DFT results

r²SCAN+rVV10 run on Sn₂BiSb (R3̄m, no. 166), 121Sb Mössbauer spectrum finished: isomer shift against InSb (Sb) = -1.37 mm/s, quadrupole coupling (Sb) = 0.20 mm/s, field gradient Vzz (Sb) = -0.46 ×10²¹ V/m², field gradient's asymmetry (Sb) = 0.00
r²SCAN run on YAu₂Sb (I4/mmm, no. 139), 121Sb Mössbauer spectrum finished: isomer shift against InSb (Sb) = -1.70 mm/s, quadrupole coupling (Sb) = -17.13 mm/s, field gradient Vzz (Sb) = 39.1 ×10²¹ V/m², field gradient's asymmetry (Sb) = 0.00
r²SCAN run on lapieite (CuNiSbS₃), 121Sb Mössbauer spectrum finished: isomer shift against InSb (Sb) = -4.73 mm/s, quadrupole coupling (Sb) = 9.87 mm/s, field gradient Vzz (Sb) = -22.5 ×10²¹ V/m², field gradient's asymmetry (Sb) = 0.42
r²SCAN run on La4RhSb (C2/c), 121Sb Mössbauer spectrum finished: isomer shift against InSb (Sb) = 1.21 mm/s, quadrupole coupling (Sb) = -4.38 mm/s, field gradient Vzz (Sb) = 9.98 ×10²¹ V/m², field gradient's asymmetry (Sb) = 0.01
r²SCAN run on La2Pd2Sb (P4/mbm), 121Sb Mössbauer spectrum finished: isomer shift against InSb (Sb) = 0.88 mm/s, quadrupole coupling (Sb) = 9.50 mm/s, field gradient Vzz (Sb) = -21.7 ×10²¹ V/m², field gradient's asymmetry (Sb) = 0.00
r²SCAN+rVV10 run on Ba₂AlSbAs (P2₁/m, no. 11), 121Sb Mössbauer spectrum finished: isomer shift against InSb (Sb) = 0.64 mm/s, quadrupole coupling (Sb) = -6.16 mm/s, field gradient Vzz (Sb) = 14.0 ×10²¹ V/m², field gradient's asymmetry (Sb) = 0.50
r²SCAN run on Pb4GaSb3O13 (R3m), 121Sb Mössbauer spectrum finished: isomer shift against InSb (Sb) = 8.14 mm/s, quadrupole coupling (Sb) = 5.76 mm/s, field gradient Vzz (Sb) = -13.1 ×10²¹ V/m², field gradient's asymmetry (Sb) = 0.03
r²SCAN run on half-Heusler GdPtSb, 121Sb Mössbauer spectrum finished: isomer shift against InSb (Sb) = 1.29 mm/s, quadrupole coupling (Sb) = 0.00 mm/s